Computed values

compound	symmetry	method	result
ZrSiC2	P3m1	GGA-PBEsol	lowest optical phonon at the zone centre (negative if imaginary) 165.6 cm⁻¹
RbPt2B2	Fddd	r²SCAN	density of B p states at the Fermi level 0.086 per eV per atom of any kind
ZnPt(CN)4	I-4m2	r²SCAN	density 3.33 g/cm³; energy above competing phases 242 meV/atom; cohesive energy 5.57 eV/atom
TiWN	P3m1	r²SCAN	density of states within about 0.2 eV of the Fermi level 0.415 states/eV per atom; mean Fermi velocity 5.466 10⁵ m/s; shear modulus (Hill average) 139.8 GPa; Young's modulus (Hill average) 358.8 GPa; elastic constant C11 487.2 GPa; elastic constant C12 131.3 GPa